| formula | space group | system | method | result |
|---|---|---|---|---|
| Pd₂Ni₆Fe | C2/m | - | r2SCAN + SOC | spin magnetisation 0.91 T |
| Ir | R-3m | - | r2SCAN | permittivity at 633 nm (ε1) -15; permittivity at 633 nm (ε2) 38 |
| Sc6Ge2As3Te | C2/m | - | r2SCAN | unscreened plasma energy of free electrons 2.81 eV; least unscreened plasma energy over polarisations 2.40 eV; lowest plasmon 16.84 eV; sunlight absorbed by an opaque piece 56 %; daylight through a 10 nm film 35 %; width of hyperbolic range 0.00 eV |
| In₂Cd₃Br₈ | C2/m | - | r2SCAN+rVV10 | formation energy -0.9 eV/atom |
| perovskite CaZrS3 | Pnma | La on Ca's site | r2SCAN with HSE06 band edges | transition level above valence band (+1/0) 2.02 eV; transition level below conduction band (+1/0) 0.00 eV |
| RbAlF₄ (rubidium tetrafluoroaluminate) | P4/mmm | - | r2SCAN | electron Frohlich coupling 4.88; electron polaron binding 215 meV; electron polaron mass 1.9 m_e; mean longitudinal polar phonon 41 meV |
| Pt₃Pd₁₂Cr | P4/mmm | - | r2SCAN | field gradient's asymmetry (Cr) 0.00 |
| FeDySi | P4/nmm | - | r2SCAN | field gradient Vzz (Fe) -0.39 ×10²¹ V/m²; field gradient's asymmetry (Fe) 0.74; field gradient Vzz (Si) 0.58 ×10²¹ V/m²; field gradient's asymmetry (Si) 0.72 |
| CuZnPdO4 | Imma | - | r2SCAN | distance to the next valence band of its spin 0.02 eV |
| diopside (calcium magnesium metasilicate) | C2/c | hole carriers | r2SCAN + SOC | Seebeck coefficient at 900 K (doping 1e+18 per cm³) 831 μV/K; Seebeck coefficient at 900 K (doping 1e+19 per cm³) 633 μV/K; Seebeck coefficient at 900 K (doping 1e+20 per cm³) 435 μV/K; Seebeck coefficient at 900 K (doping 1e+21 per cm³) 239 μV/K |
| half-Heusler FeTiSb | - | - | r2SCAN | states at Fermi level with spin-orbit coupling 0.40 per eV per atom |
| PuLa₆O₁₂ | R3̄ | - | HSE06 | theoretical least direct gap 2.77 eV |